Simulation summary

BaBi3O6 in R-3 by r2SCAN+rVV10 -> unit cell volume (hexagonal axes) 1002 Å³, number of atoms in the cell 60
Bi2Se3 in C2/m by r2SCAN+rVV10 -> unit cell volume 575.6 Å³, number of atoms in the cell 20